Simulation summary

BaYON (Pca21) by DFT (r2SCAN) → elastic modulus c11 114 GPa, elastic modulus c12 85.9 GPa, elastic modulus c13 68.3 GPa, elastic modulus c22 108 GPa, elastic modulus c23 63.5 GPa, elastic modulus c33 64.5 GPa
hafnium zirconium sulfide HfZr₂S₆ (C2/m) by r2SCAN+rVV10 → E_above_hull 1 meV/atom, cohesion energy 5.92 eV per atom, crystallographic density Dx 4.50 g/cc, E_form (SOC) -1.798 eV per atom
C₁₆H₂₁N₃ (Cc) by hybrid DFT (HSE06) → calculated direct band gap 4.34 eV, calculated band gap in the presence of spin-orbit coupling 4.30 eV
Ca₂Ge₃O₈ (C2/m) by r2SCAN+rVV10 → volume per atom 11.5 Å³/atom
V₃O₅F (Pmn2₁) by r2SCAN+U → mean vibrational wavenumber of the V sublattice 300 cm-1, mean vibrational wavenumber of the O sublattice 438 cm-1, mean vibrational wavenumber of the F sublattice 307 cm-1
NiPtTe3 (R-3m) by r2SCAN+rVV10 → electronic DOS at the Fermi energy 0.37 per eV per atom
AgInTeS (I2₁2₁2₁) by r2SCAN+rVV10 → conduction-band density-of-states effective mass 0.10 m_e, effective conduction band density of states (300 K) 8.4e+17 per cm³, CB1–CB2 separation 1.88 eV, hole effective mass 0.98 m_e, hole density-of-states effective mass 1.7 m_e, effective density of states in the valence band at 300 K 5.5e+19 per cm³
R-3m Sb2Te3(0001) on R-3m NaRhO2(10-14) by r2SCAN+rVV10 → work of interfacial separation 0.612 J m-2, shortest interfacial contact distance 2.63 angstrom, interfacial dipole shift 0.547 eV